Calculated properties

* HfAu₅ [Cmmm]: r2SCAN shortest Au–Au distance 2.84 Å, NN Hf–Au separation 2.85 Å
* GdRh₂B₂C [I4/mmm]: r2SCAN NN B–C separation 1.50 Å, NN Rh–B separation 2.18 Å, NN Gd–C separation 2.68 Å
* ScMgPdCu [F4̄3m]: r2SCAN NN Mg–Cu separation 2.78 Å, NN Mg–Pd separation 2.78 Å, NN Sc–Pd separation 2.78 Å
* Sc₄RuAu₃ [P4/mmm]: r2SCAN NN Sc–Ru separation 2.79 Å, NN Sc–Au separation 2.91 Å
* ordered WTe₀.₅Se₁.₅ [Pm]: r2SCAN+rVV10 NN W–Se separation 2.50 Å, NN W–Te separation 2.81 Å
* Ca₂Au₃InGa₄ [P4̄m2]: r2SCAN NN Au–Ga separation 2.50 Å, NN In–Ga separation 2.71 Å, NN Ca–Ga separation 3.27 Å
* Ni3Zn2Ge [Cmmm]: r2SCAN NN Ni–Ge separation 2.38 Å, NN Ni–Zn separation 2.49 Å
* CaVO3 [C2/m]: r2SCAN NN V–O separation 1.91 Å, NN Ca–O separation 2.34 Å